| crystal | symmetry | theory | result |
|---|---|---|---|
| Na2(H6TeO6)(SO4) | Cc | DFT-r2SCAN | mean Bader charge (Na) 0.90 e; mean Bader charge (H) 0.65 e; mean Bader charge (Te) 3.49 e; mean Bader charge (S) 4.07 e; mean Bader charge (O) -1.33 e |
| Ca5MgAu6 | Immm | DFT-r2SCAN | mean Bader charge (Ca) 1.39 e; mean Bader charge (Mg) 1.57 e; mean Bader charge (Au) -1.42 e |
| Lu11Y5O24 | P1 | DFT-r2SCAN | mean Bader charge (Lu) 2.18 e; mean Bader charge (Y) 2.21 e; mean Bader charge (O) -1.46 e |
| Y3AuAl3Sn2 | P-62m | DFT-r2SCAN | mean Bader charge (Y) 1.57 e; mean Bader charge (Au) -2.89 e; mean Bader charge (Al) 0.68 e; mean Bader charge (Sn) -1.94 e |
| YCo2Ge4 | Pnma | DFT-r2SCAN | mean Bader charge (Y) 1.63 e; mean Bader charge (Co) -0.41 e; mean Bader charge (Ge) -0.20 e |
| FeCm4OS6 | P63mc | DFT-r2SCAN | mean Bader charge (Fe) 1.06 e; mean Bader charge (Cm) 1.90 e; mean Bader charge (O) -1.34 e; mean Bader charge (S) -1.22 e |
| C24H14O4 | P-1 | r2SCAN+rVV10 | mean Bader charge (C) 0.15 e; mean Bader charge (H) 0.09 e; mean Bader charge (O) -1.19 e |
| Ba2CrPaS6 | P21/c | DFT-r2SCAN | mean Bader charge (Ba) 1.54 e; mean Bader charge (Cr) 1.45 e; mean Bader charge (Pa) 2.29 e; mean Bader charge (S) -1.14 e |
| Ba5Sb2P | C2/c | r2SCAN+rVV10 | mean Bader charge (Ba) 1.16 e; mean Bader charge (Sb) -1.94 e; mean Bader charge (P) -1.91 e |
| PrCuS2 | P21/c | DFT-r2SCAN | mean Bader charge (Pr) 1.94 e; mean Bader charge (Cu) 0.45 e; mean Bader charge (S) -1.20 e |
| C30H36Br2N2O4 | P-1 | r2SCAN+rVV10 | mean Bader charge (C) 0.23 e; mean Bader charge (H) 0.01 e; mean Bader charge (O) -1.20 e; mean Bader charge (N) -1.27 e; mean Bader charge (Br) 0.00 e |
| YWN3 | C2/c | DFT-r2SCAN | mean Bader charge (Y) 2.14 e; mean Bader charge (W) 2.49 e; mean Bader charge (N) -1.54 e |
| LaIrIn4 | Cmcm | DFT-r2SCAN | mean Bader charge (La) 1.45 e; mean Bader charge (Ir) -1.51 e; mean Bader charge (In) 0.02 e |
| TlMnGaSe3 | P21/m | r2SCAN+rVV10 | mean Bader charge (Tl) 0.55 e; mean Bader charge (Mn) 1.13 e; mean Bader charge (Ga) 1.04 e; mean Bader charge (Se) -0.90 e |
| Ba5Bi2AsO | Cmc21 | r2SCAN+rVV10 | mean Bader charge (Ba) 1.30 e; mean Bader charge (Bi) -1.62 e; mean Bader charge (As) -1.81 e; mean Bader charge (O) -1.44 e |
| Nb4Fe2N | Fd-3m | DFT-r2SCAN | mean Bader charge (Nb) 0.78 e; mean Bader charge (Fe) -0.67 e; mean Bader charge (N) -1.79 e |